First-principles data

Formula  Symmetry  Functional  Result
Fe3Pt2  P4/mmm  DFT (r2SCAN)  calculated density 13.7 g/cm3
Hf4AlC2P  P-6m2  DFT (r2SCAN)  free-carrier plasma energy without interband screening 3.95 eV; smallest principal value of unscreened ħω_p 1.61 eV; energy of the lowest-lying plasmon 19.52 eV; solar absorptivity of the opaque material 51 %; daylight transmittance of a 10 nm film 30 %; bandwidth of hyperbolic dispersion 0.00 eV